| Compound | Symmetry | System | Theory | Remark | Result |
|---|---|---|---|---|---|
| ZrTiNbSb | I4/mmm, #139 | - | r2SCAN+SOC | - | DOS near EF (about ±0.4 eV) 0.711 states/eV per atom; mixing energy relative to Ti2NbSb and Zr2NbSb in the P4/mmm structure 35.63 meV atom⁻¹ |
| Ga4Te3 | Pnnm | - | r2SCAN+rVV10 | - | atomic volume 26.4 Å^3/atom |
| beryllium silicate | R-3, #148 | conduction electrons | HSE06+SOC | - | Seebeck coefficient (1e+18 cm⁻³ doping, 300 K) -406 uV/K; Seebeck coefficient (1e+19 cm⁻³ doping, 300 K) -214 uV/K; Seebeck coefficient (1e+20 cm⁻³ doping, 300 K) -69 uV/K |
| BaIn2P2 | P21/c, #14 | - | HSE | - | calculated electronic band gap 1.68 eV |
| CaZnC2N4 | R-3m, #166 | m/n superlattice, m = 1, n = 1 | GGA-PBEsol | - | me* 0.69 m₀ |
| Cs2PbCd2S4 | C2/m, #12 | - | r2SCAN+rVV10 shifted to the HSE06 gap | - | refractive index (589 nm, nearly ⊥ ab plane) 2.43; refractive index at 589 nm in a direction 8° from the a axis 2.49; RI at 589 nm (along b) 2.51 |
| BaSc4O7 | Pmmn | - | HSE | - | onset of the high-absorption region (α ≥ 10/μm) 6.239 eV; optical reflectivity at a wavelength of 589 nm 9.638 %; n(589 nm) 1.901; extinction coefficient at 589 nm 0.000; n(193 nm) 2.744; extinction coefficient at 193 nm 0.398 |
| Rb2PbCl4F2 | C2/m, #12 | - | r2SCAN+rVV10 | - | minimum lead–fluorine bond distance d_min 2.10 Å; minimum lead–chlorine bond distance d_min 2.52 Å; minimum rubidium–fluorine bond distance d_min 2.75 Å |
| Ca3Pd4 | R-3, #148 | - | r²SCAN | - | interband imaginary permittivity ε″ at 3 eV 8.5; interband imaginary permittivity ε″ at 5 eV 4.5 |
| WCuIrRh | I-4m2, #119 | - | r²SCAN | - | lowest zone-centre optic mode frequency (negative when imaginary) 132.9 cm^-1 |
| SrLa2O4 | Pnma, #62 | - | HSE | - | atomic volume 16.8 Å^3/atom |
| Hf3PtCu2Zn3 | P-62m | - | r²SCAN | - | average net Bader charge per Hf atom 1.64 e; average net Bader charge per Pt atom -1.56 e; average net Bader charge per Cu atom -1.37 e; average net Bader charge per Zn atom -0.21 e |
| VPd2Ag | P4/mmm | - | r²SCAN | - | modulus of rigidity (G) 52.1 GPa; Young's modulus 140 GPa; Poisson coefficient 0.34; theoretical density 10.1 g cm⁻³; bulk modulus under hydrostatic loading 145 GPa; Ranganathan–Ostoja-Starzewski anisotropy index 1.4 |
| RbHoSe2(10-14) [R-3m] with a TiPtSn(110) [F-43m] overlayer | - | - | r2SCAN+rVV10 | - | work of separation W_sep 0.97 J m-2; minimum distance across the interface d_min 2.61 Å; interface dipole (ID) 1.38 eV |
| hexagonal yttrium oxide | P-3m1, #164 | absolute temperature 600 K | r²SCAN | - | intragranular κ_lat along the a axis (grain size 100 nm) 2.7 W m-1 K-1; phonon thermal conductivity in the b direction inside one 100 nm grain 2.7 W m-1 K-1; phonon thermal conductivity in the c direction inside one 100 nm grain 2.5 W m-1 K-1 |
| AgAl5Te8 | P-42m, #111 | - | r2SCAN+rVV10 | - | energy separation between the two highest valence bands 0.00 eV |
| BaAg2SnTeS3 | P1, #1 | - | r2SCAN+SOC | The undoped crystal's own electrons and holes change the coefficient by 10 μV/K or more up to 10¹⁸ per cm³ at 900 K, and the second set's often at heavier doping and lower temperature too. Those values hang on the gap, and on giving electrons and holes the same relaxation time. r2SCAN usually makes a gap too narrow. HSE06 gives these bands a gap of 1.31 eV | intrinsic carrier conc. (T = 600 K) 8.8e+15 cm⁻³; intrinsic carrier conc. (T = 900 K) 3.4e+17 cm⁻³ |
| PbBi2Po2S2 | R-3m, #166 | - | HSE | - | calculated electronic band gap 0.52 eV |
| Y2CoRh2Ge | C2/m, #12 | - | PET-OMat-S (machine-learned potential) | - | E_form -0.72 eV atom⁻¹ |
| NiAl2TeO6 | C2/c, #15 | - | r2SCAN+U | - | magnitude of the Ni spin magnetic moment with spin-orbit coupling 1.70 μ_B |
| Pd on GaAs(110) | - | - | r²SCAN | - | interfacial energy γ -1.61 J m-2 |
| TlIn2Br2Cl | I4/mmm | - | r2SCAN+rVV10 shifted to the HSE06 gap | - | long-wavelength refractive index 2.37; high-frequency relative permittivity 5.63; n(589 nm) 2.63; static electronic birefringence 0.041; Δn(589 nm) 0.079; absorption threshold for vertical transitions at α = 1 μm⁻¹ 1.71 eV |
| C10H8N6O7 | P-1, #2 | - | r2SCAN+rVV10 shifted to the HSE06 gap | - | absorption threshold for vertical transitions at α = 1 μm⁻¹ 2.95 eV; calculated energy difference ΔE (absorption onset minus band gap) 0.24 eV; absorption threshold for vertical transitions at α = 10 μm⁻¹ 3.01 eV; α_dir(589 nm) 0.00 per μm; maximum theoretical PV efficiency for a 0.5-micrometer-thick absorber (direct absorption only) 4.7 % |
| Ti4Cu2O | Fd-3m | - | r²SCAN | - | second-order elastic constant C11 297 GPa; second-order elastic constant C12 101 GPa; second-order elastic constant C44 80.1 GPa |